{"compound": "Ag1 Li1 Pb2 S3", "space_group": "Cm", "method": "GGA-PBEsol", "hole mass (harmonic mean over directions) [m_e]": 0.579, "shear modulus (Hill average) [GPa]": 15.98, "Young's modulus (Hill average) [GPa]": 40.88, "Poisson's ratio (Hill average)": 0.279, "longitudinal speed of sound in a polycrystal [km/s]": 2.833}
{"compound": "Cu2 S4 Si1 Sr1", "space_group": "P-42c", "method": "GLLB-SC", "remark": "doubtful", "hole mass (harmonic mean over directions) [m_e]": 1.956}
{"compound": "Cd1 S2 Te3 Zn4", "space_group": "Cm", "method": "GGA-PBEsol", "remark": "doubtful", "hole mass (harmonic mean over directions) [m_e]": 0.206}
{"compound": "Ag3 Cs1 K2 Sb2", "space_group": "R-3m", "method": "r2SCAN+D3(BJ)-ATM", "remark": "doubtful", "hole mass (harmonic mean over directions) [m_e]": 0.561}
{"compound": "As2 Ba1 Na4", "space_group": "R-3m", "system": "biaxially strained by +2% in the (10-10) plane", "method": "r²SCAN", "hole mass (harmonic mean over directions) [m_e]": 0.363, "energy relative to the unstrained cell [meV/atom]": 3.736, "mean in-plane stress, positive in tension [GPa]": 1.103}
{"compound": "C2H4N2O2", "space_group": "P2_1/c", "method": "HLE17", "hole mass (harmonic mean over directions) [m_e]": 3.352}
{"compound": "Cu2 K2 S1 Te1", "space_group": "Amm2", "system": "constrained to the Rb2Cu2STe lattice", "method": "MGGAC", "remark": "doubtful", "hole mass (harmonic mean over directions) [m_e]": 0.718}
{"compound": "C1 Cl2 La2", "space_group": "P-3m1", "method": "mBEEF", "hole mass (harmonic mean over directions) [m_e]": 2.458}
{"compound": "Br2 Cl4 Cs2 Ge1", "space_group": "I4/mmm", "method": "GGA-PBEsol", "remark": "doubtful", "hole mass (harmonic mean over directions) [m_e]": 1.335}
{"compound": "TiSnS2Se2", "space_group": "P-3m1", "method": "r2SCAN+D3(BJ)", "remark": "doubtful: the gap is so narrow that the bands may be inverted", "hole mass (harmonic mean over directions) [m_e]": 0.511}
{"compound": "Al1 As1 Ga1 P1", "space_group": "P3m1", "system": "+3% biaxial strain in (0001), no Poisson relaxation", "method": "GGA-PBEsol", "hole mass (harmonic mean over directions) [m_e]": 0.171, "energy relative to the unstrained cell [meV/atom]": 21.33, "mean in-plane stress, positive in tension [GPa]": 5.106}
{"compound": "Cd1 Cl12 Cs4 Sc2", "space_group": "R-3m", "method": "GGA-PBEsol", "remark": "doubtful", "hole mass (harmonic mean over directions) [m_e]": 1.700}
{"compound": "TlGa3Al2N6", "space_group": "P3m1", "method": "HLE17", "hole mass (harmonic mean over directions) [m_e]": 0.584}
{"compound": "Br1 H1 I1 La1", "space_group": "P6_3mc", "method": "r2SCAN+rVV10", "hole mass (harmonic mean over directions) [m_e]": 1.355}
{"compound": "InGa3Al2P2As4", "space_group": "P1", "method": "r²SCAN", "hole mass (harmonic mean over directions) [m_e]": 0.219, "highest zone-centre vibration of the computed cell [cm⁻¹]": 426.9, "energy of mixing from Ga2AlPAs2 and In2AlPAs2 in the Cm structure [meV/atom]": 9.932}
{"compound": "Ba1 Na2 Se4 Si1", "space_group": "I-42m", "method": "SCAN", "hole mass (harmonic mean over directions) [m_e]": 1.028}
{"compound": "Cs1 K3 S2", "space_group": "P-4m2", "method": "optB88-vdW", "hole mass (harmonic mean over directions) [m_e]": 2.102}
{"compound": "Ag2SnPbBr6", "space_group": "Cm", "method": "GGA-PBEsol", "hole mass (harmonic mean over directions) [m_e]": 0.823, "shear modulus (Hill average) [GPa]": 3.49, "Young's modulus (Hill average) [GPa]": 9.76, "highest zone-centre vibration of the computed cell [cm⁻¹]": 158.5, "Poisson's ratio (Hill average)": 0.398, "longitudinal speed of sound in a polycrystal [km/s]": 2.058}
{"compound": "Al1 Ga1 In2 S4", "space_group": "P1", "method": "MGGAC", "hole mass (harmonic mean over directions) [m_e]": 0.422}
{"compound": "C2H12Ga2N2", "space_group": "P2_1/c", "system": "sheared by +0.75% between the [001] and [010] axes", "method": "rVV10", "remark": "doubtful", "hole mass (harmonic mean over directions) [m_e]": 2.215}
{"compound": "Ca1 H1 P1 Zn1", "space_group": "P6_3mc", "method": "r²SCAN", "hole mass (harmonic mean over directions) [m_e]": 0.415}
{"compound": "C2H6Te2", "space_group": "P212121", "method": "r2SCAN+rVV10", "hole mass (harmonic mean over directions) [m_e]": 1.099}
{"compound": "RbNaAuBi", "space_group": "Ama2", "method": "r2SCAN+D3(BJ)-ATM", "remark": "doubtful", "hole mass (harmonic mean over directions) [m_e]": 0.508}
{"compound": "Br6 Cd1 Pb1 Tl2", "space_group": "R3", "method": "BLYP", "hole mass (harmonic mean over directions) [m_e]": 1.664}
{"compound": "Ag3 Cs3 P2", "space_group": "R-3m", "method": "GGA-PBEsol", "hole mass (harmonic mean over directions) [m_e]": 1.005, "shear modulus (Hill average) [GPa]": 8.46, "Young's modulus (Hill average) [GPa]": 22.68, "elastic constant C11 [GPa]": 35.78, "elastic constant C12 [GPa]": 12.18, "elastic constant C13 [GPa]": 19.06}
{"compound": "AgBC4N4", "space_group": "P-43m", "system": "at 6 GPa", "method": "vdW-DF-cx", "remark": "doubtful", "hole mass (harmonic mean over directions) [m_e]": 2.886}
{"compound": "Ba3 Nb2 O9 Sr1", "space_group": "P-3m1", "system": "+1.2% [11-20] uniaxial strain", "method": "MS-PBEl", "remark": "doubtful", "hole mass (harmonic mean over directions) [m_e]": 1.851}
{"compound": "At3 Br1 Hg2", "space_group": "Cm", "method": "r2SCAN+D3(BJ)", "remark": "doubtful", "hole mass (harmonic mean over directions) [m_e]": 1.244}
{"compound": "hexachlorobenzene (C6Cl6)", "space_group": "P2_1/c", "system": "biaxially strained by -0.5% in the (100) plane", "method": "rVV10", "hole mass (harmonic mean over directions) [m_e]": 3.108, "energy relative to the unstrained cell [meV/atom]": 0.081, "mean in-plane stress, positive in tension [GPa]": -0.115}
{"compound": "lithium niobate-type magnesium titanate", "system": "+1.5% [1-100] uniaxial strain", "method": "GGA-PBEsol", "hole mass (harmonic mean over directions) [m_e]": 1.933, "energy relative to the unstrained cell [meV/atom]": 1.672, "uniaxial stress, positive in tension [GPa]": 3.485}
{"compound": "Cl6 Pb1 Pd1", "space_group": "R-3m", "method": "GGA-PBEsol", "remark": "doubtful", "hole mass (harmonic mean over directions) [m_e]": 3.802}
{"compound": "Cd1 S2 Se3 Zn4", "space_group": "Imm2", "system": "biaxially strained by -3% in the (100) plane", "method": "GGA-PBEsol", "hole mass (harmonic mean over directions) [m_e]": 0.266, "energy relative to the unstrained cell [meV/atom]": 15.07, "mean in-plane stress, positive in tension [GPa]": -3.652}